Computed values

PET-OMat-S+D3(BJ) (machine-learned potential) gives CdI2-type HfSe$_{2}$ a conventional cell volume of 72.80 Å³, a number of formula units Z of 1 and a volume per atom of 24.27 Å³.
MACE-MPA-0+D3(BJ) (machine-learned potential) predicts that LuCl$_{3}$ [Pmmn, orthorhombic] has a conventional cell volume (Z = 2) of 207.7 Å³ and a volume per atom of 25.96 Å³.
PBEsol predicts that HfPd2Co [P4/mmm] has a conventional cell volume of 57.65 Å³ and a number of formula units Z of 1.
PBEsol gives ZrCuAl$_{2}$ [P4/nmm, tetragonal] a conventional cell volume (8 atoms) of 130.6 Å³.
PBEsol gives HfNbN2 [Pmmn] a conventional cell volume (Z = 2) of 87.81 Å³.
r2SCAN predicts that Ta$_{3}$Rh$_{5}$ [Cmmm, orthorhombic] has a conventional cell volume (Z = 2) of 243.2 Å³.
r2SCAN+rVV10 predicts that Sc$_{3}$Si$_{4}$Bi$_{3}$ [P2/m, monoclinic] has a conventional cell volume (80 atoms) of 1836 Å³.
r2SCAN predicts that KBaSr$_{2}$CdAsS$_{3}$ [Pm, monoclinic] has a conventional cell volume of 536.4 Å³ and a number of formula units Z of 2.